DFT results

## hexagonal intermetallic NbCoGa (space group P-62m, #189)
DFT (r2SCAN) results
states at the Fermi level per eV per atom of its element (Nb 4d): 0.079
states at the Fermi level per eV per atom of its element (Co 3d): 0.064
states at the Fermi level per eV per atom of its element (Ga 4s): 0.003
states at the Fermi level per eV per atom of its element (Ga 4p): 0.020

## triclinic NbSeO5 (space group P1, #1)
DFT (r2SCAN) results
remark: signs depend on the cell's orientation
second-harmonic coefficient (d16): -2.13 pm/V
second-harmonic coefficient (d14): -1.34 pm/V
second-harmonic coefficient (d12): -0.86 pm/V
second-harmonic coefficient (d31): -0.03 pm/V

## (100)-oriented pyrochlore gadolinium ruthenate surface, outermost layer a half layer of Gd2Ru2, subsurface O, from the bulk band edges
DFT (r2SCAN) results
surface electron affinity: 3.20 eV

## rhombohedral intermetallic Ti3TaCu3 (space group R3m, #160)
DFT (r2SCAN) results
density: 7.976 g/cm³
mean distance to the nearest neighbour: 2.649 Å
lattice constant a: 2.859 Å
lattice constant c: 45.45 Å
mean distance from the Ta site to its 12 nearest neighbours: 2.903 Å

## Rb2Hg3S4 (space group Ibam), Rb vacancy
r2SCAN+rVV10 with HSE06 band edges results
remark: further charges may be stable
unpaired electrons (charge 0): 1
unpaired electrons (charge -1): 0.00

## cubic bismuth germanate (space group I-43d, #220)
hybrid DFT (HSE06) results
formation energy: -1.47 eV per atom

## tetragonal Rb2VBr4Cl2 (space group I4/mmm, #139)
r2SCAN+U+rVV10 results
calculated band gap: 0.80 eV

## monoclinic C6H6IKO4S (space group P21/c, #14)
r2SCAN+rVV10 results
nearest neighbours (H–O): 0.96 Å
nearest neighbours (H–C): 1.08 Å
nearest neighbours (C–C): 1.39 Å
nearest neighbours (O–S): 1.46 Å
nearest neighbours (C–I): 2.11 Å
nearest neighbours (K–O): 2.67 Å

## triclinic cerium hafnium oxide CeHf7O16 (space group P-1, #2), T/K = 300
DFT (r2SCAN) results
median free path (heat carriers): 30 nm
median speed (heat carriers): 2.8 km/s
median lifetime (heat carriers): 10 ps

## monoclinic intermetallic Y5ScNi2Zn4 (space group C2/m, #12), +3% isotropic strain within the (001) plane
hybrid DFT (HSE06) results
calculated band gap: 0.00 eV

## rhombohedral lithium yttrium zirconium selenide Li3Y3ZrSe8 (space group R-3m, #166)
DFT (r2SCAN) results
field gradient Vzz (Zr): -0.53 ×10²¹ V/m²
field gradient's asymmetry (Zr): 0.00
quadrupole coupling size (Zr): 2.24 MHz
highest NQR line (Zr): 0.672 MHz

## monoclinic tantalum tungsten silicide Ta11WSi24 (space group C2, #5), isolated W impurity
DFT (r2SCAN) results
heat of solution of the dopant: -0.64 eV
heat of solution of the dopant at saturation: 0.29 eV
change of volume by one atom of the dopant: -3.2 Å³
binding energy of the dopant with a vacancy: 0.22 eV

## MgCoO2 (space group P21/m), at 600 K
r2SCAN+U results
median free path (heat carriers): 23 nm
median speed (heat carriers): 4.2 km/s
median lifetime (heat carriers): 5.1 ps

## monoclinic C14H14Br2NbO4 (space group C2/c, #15)
r2SCAN+rVV10 results
calculated band gap: 1.22 eV

## tetragonal bismuth oxyiodide, n-type carriers
r2SCAN+SOC results
Seebeck coefficient at 600 K (doping 1e+18 per cm³): -513 μV/K
Seebeck coefficient at 600 K (doping 1e+19 per cm³): -315 μV/K
Seebeck coefficient at 600 K (doping 1e+20 per cm³): -124 μV/K
Seebeck coefficient at 600 K (doping 1e+21 per cm³): -52 μV/K

## orthorhombic La2Si4CN6 (space group Pnma, #62)
hybrid DFT (HSE06) results
electronic permittivity: 5.41
refractive index: 2.33
birefringence: 0.064
reflectance below the gap: 0.159
electronic polarisability: 22.9 Å³ per formula unit